Simulation summary

According to PBEsol, CuAg2Al (I4/mmm) has a softest optical mode frequency at q = 0 (negative if unstable) of 83.26 cm^-1. According to r²SCAN+U, perovskite MnTiO<sub>3</sub> has an E<sub>form</sub> of -2.79 eV per atom. In the lab, MnTiO3 (pyrophanite, R-3) shows a formation enthalpy of -1350.7 kJ/mol, or -2.7998 eV/atom (298 K). At the r²SCAN level, K<sub>2</sub>InPu<sub>3</sub>O<sub>12</sub> (No. 5) shows a m<sub>h</sub>* (∥ b) of 6.9 m_0 and a m<sub>h</sub>* at 20° from [101] of 8.8 m_0. At the r²SCAN+rVV10 level, Pb7SnTe8 (Fm-3m) shows an energy offset between the first and second valence bands of 0.33 eV. At the r²SCAN level, Ba<sub>2</sub>Sr<sub>2</sub>Ca<sub>3</sub> (No. 2) shows an elastic tensor component C<sub>44</sub> of 9.9 GPa, an elastic tensor component C<sub>55</sub> of 5.2 GPa, an elastic tensor component C<sub>66</sub> of 7.7 GPa, an elastic tensor component C<sub>14</sub> of 0.1 GPa, an elastic tensor component C<sub>15</sub> of -0.2 GPa and an elastic tensor component C<sub>16</sub> of -0.8 GPa. At the r²SCAN level, Y2MgZn3 (P-3m1) shows a theoretical E<sub>g</sub> of 0.00 eV. According to r²SCAN, MnV<sub>3</sub>S<sub>8</sub> (No. 186) (absolute temperature 300 K) has a cutoff frequency for 50% of the phonon heat transport of 50 cm^-1 and a cutoff frequency for 90% of the phonon heat transport of 91 cm^-1. According to r²SCAN, K<sub>4</sub>Au<sub>7</sub>Ge<sub>2</sub> (No. 166) has a density of 8.14 g/cm³, a formation energy ΔE<sub>cp</sub> relative to the most competing phases of -16 meV atom⁻¹, an E<sub>coh</sub> per atom of 3.08 eV per atom and an electronic density of states at the Fermi level N(E<sub>F</sub>) of 0.23 per eV per atom. According to r²SCAN, Rh<sub>2</sub>MoIn (No. 123) has an imaginary dielectric function ε<sub>2</sub> (interband only) at 3 eV of 20 and an imaginary dielectric function ε<sub>2</sub> (interband only) at 5 eV of 9.5. At the r²SCAN level, AgC<sub>3</sub>O<sub>5</sub>N<sub>5</sub>(10-2) surface (No. 14) shows a surface formation energy of 0.14 J m-2. At the r²SCAN+SOC level, a Zr<sub>La</sub> center in La<sub>3</sub>Ru<sub>2</sub> (No. 167) (1 out of 18) shows a N(E) within ~0.4 eV of E<sub>F</sub> of 0.550 states/eV per atom. According to PET-OMat-S (machine-learned potential), Mg<sub>2</sub>AsN<sub>3</sub> (No. 36) ([100]–[001] shear strain: +2.25%) has an E<sub>strained</sub> − E<sub>unstrained</sub> of 1.536 meV atom⁻¹ and a shear stress τ of 1.748 GPa. At the PET-OMAD-S+D3(BJ) (machine-learned potential) level, Ba<sub>4</sub>BiTe<sub>2</sub>Br (No. 139) shows a Hill shear modulus of 16.19 GPa, a Hill-averaged Young's modulus of 41.80 GPa, a stiffness matrix element C11 of 86.37 GPa, a stiffness matrix element C12 of 8.44 GPa, a stiffness matrix element C13 of 8.35 GPa and a stiffness matrix element C33 of 76.58 GPa. According to r²SCAN, Fe<sub>2</sub>CoZnC (No. 12) has an average volume per atom of 11.0 Å3/atom. At the r²SCAN+rVV10 level, melt-quenched amorphous Zr–La–Te–O (11.9 at.% Zr, 4.4 at.% La, 17.7 at.% Te and 65.9 at.% O) (remark: a learned potential made the glass) shows a Cahill-Watson-Pohl minimum thermal conductivity at T = 300 K of 0.68 W m⁻¹ K⁻¹, a Cahill minimum lattice thermal conductivity κ<sub>min</sub> at high temperature of 0.72 W m⁻¹ K⁻¹, a speed of sound (longitudinal) of 3.75 km s⁻¹ and a shear sound velocity of 2.09 km s⁻¹. At the r²SCAN level, CrMnAs (No. 216) shows a Cr 3d partial density of states at the Fermi level per eV per Cr atom of 0.51, a Mn 3d partial density of states at the Fermi level per eV per Mn atom of 0.41, an As 4s partial density of states at the Fermi level per eV per As atom of 0.020 and an As 4p partial density of states at the Fermi level per eV per As atom of 0.21.